Calculated properties

Task: estimate the r2SCAN+rVV10 result for Fm-3m Li2S(111) on F-43m GaAs(111)A, fit 3.
Answer: work per unit area to separate the interface into two free surfaces 0.770 J m⁻², shortest film–substrate distance 2.51 Å and interface dipole potential -1.62 eV

Q: What does r2SCAN+rVV10 give for Tm₂O₂S(0001) grown on YVO₄(100)?
A: The work per unit area to separate the interface into two free surfaces is 0.92 J m⁻², the shortest film–substrate distance is 2.23 Å and the interface dipole potential is -0.28 eV.